| formula | space group | system | measured | theory | result |
|---|---|---|---|---|---|
| Li$_{2}$MgAg$_{3}$ | #164 | - | - | PET-OMAD-S (machine-learned potential) | mean linear thermal expansivity at 300 K 29.12 ppm/K; Grüneisen parameter at 300 K 2.018; C$_{p}$ at 300 K 143.88 J/(mol K); absolute entropy at 298.15 K 214.20 J/(mol K) |
| AgAl | #194 | - | - | DFT-PBEsol | lowest optical phonon frequency at Γ (imaginary shown as negative) 53.84 cm⁻¹; mean linear thermal expansivity at 300 K 18.01 ppm/K; CTE perpendicular to c at 300 K 20.03 ppm/K; CTE ∥ c at 300 K 13.97 ppm/K; Grüneisen parameter at 300 K 2.317; C$_{p}$ at 300 K 49.46 J/(mol K) |
| BaH$_{2}$ | #225 | - | BaH2 (Pnma): heat capacity = 46 J/(mol K) (298 K), standard entropy = 63 J/(mol K) (298 K) | DFT (LDA) | lowest optical phonon frequency at Γ (imaginary shown as negative) 566.9 cm⁻¹; mean linear thermal expansivity at 300 K 8.464 ppm/K; Grüneisen parameter at 300 K 0.663; C$_{p}$ at 300 K 45.30 J/(mol K); absolute entropy at 298.15 K 57.96 J/(mol K) |
| B2 RuAl | - | - | - | DFT (LDA) | mean linear thermal expansivity at 300 K 7.589 ppm/K; Grüneisen parameter at 300 K 1.848; C$_{p}$ at 300 K 45.64 J/(mol K); absolute entropy at 298.15 K 50.18 J/(mol K) |
| LiYS2 | R-3m | - | - | PET-OMAD-S (machine-learned potential) | lowest optical phonon frequency at Γ (imaginary shown as negative) 160.9 cm⁻¹; mean linear thermal expansivity at 300 K 21.92 ppm/K; CTE perpendicular to c at 300 K 16.12 ppm/K; CTE ∥ c at 300 K 33.51 ppm/K; Grüneisen parameter at 300 K 1.688; C$_{p}$ at 300 K 94.88 J/(mol K) |
| Tl2ICl | Fm-3m | temperature: 300 | - | PET-OMAD, anharmonic (SCPH), at 300 K (on a structure that the potential relaxed and DFT didn't) | MLIP-based SCPH volume V at T = 300 K 32.86 Å^3/atom; vibrational entropy at 300 K from SCPH with a machine-learning potential 244.8 J/(mol K) |
| rock-salt TiN | Fm-3m | - | melting point = 2950 °C (in N2) | PET-MAD, by thermodynamic integration | uMLIP-predicted melting point 3965 K; melting enthalpy ΔH$_{m}$ from a foundation-model potential 128.8 kJ/mol; volume change on melting (universal potential) 24.3 % |
| K$_{2}$HgO$_{2}$ | #139 | - | - | PET-OMAD-S (machine-learned potential) | absolute entropy at 298.15 K 176.05 J/(mol K) |
| Li$_{3}$PS$_{4}$ | #215 | temperature: 300 | - | PET-MAD, anharmonic (SCPH), at 300 K, on a structure that the potential relaxed and DFT didn't | MLIP-based SCPH volume V at T = 300 K 27.41 Å^3/atom; vibrational entropy at 300 K from SCPH with a machine-learning potential 200.8 J/(mol K) |
| PdCuH | P213 | element: H | - | a learned potential, harmonic, on a structure that the potential relaxed and DFT didn't | edge ratio ν$_{high}$/ν$_{low}$ of the lowest-lying vibrational band gap predicted by an ML potential (1 for a gapless spectrum) 2.11; E$_{ZP}$ (ML potential) 58.2 meV/atom; vibrational entropy at 298 K from a machine-learning potential 82.8 J/(mol K); hydrogen phonon band centre from a machine-learned interatomic potential 660 cm⁻¹ |
| Ba$_{2}$SrSnN | #166 | - | - | PET-MAD, harmonic (on a structure that the potential relaxed and DFT didn't) | edge ratio ν$_{high}$/ν$_{low}$ of the lowest-lying vibrational band gap predicted by an ML potential (1 for a gapless spectrum) 1.12; E$_{ZP}$ (ML potential) 22.1 meV/atom; vibrational entropy at 298 K from a machine-learning potential 223.5 J/(mol K); lattice specific heat C$_{v}$ at 298 K (harmonic phonons, ML potential) 120.0 J/(mol K) |
| Na$_{3}$CoF$_{6}$ | #14 | - | - | harmonic phonons (r2SCAN+U, with PBEsol+U's Born charges) | S$_{vib}$ (298 K, r2SCAN+U) 262 J/(mol K); r2SCAN+U frequency of the lowest cell-doubling zone-boundary phonon (imaginary modes listed as negative) 43 cm⁻¹; upper limit over lower limit of the lowest-frequency gap in the r2SCAN+U phonon spectrum (set to 1 without a gap) 1.05; highest Γ-point phonon frequency without LO-TO splitting (r2SCAN+U) 526 cm⁻¹; largest imaginary phonon frequency (r2SCAN+U, reported as negative, 0 if none) 0 cm⁻¹; lowest q = 0 optical phonon wavenumber at the r2SCAN+U level (negative for an unstable mode) 69 cm⁻¹ |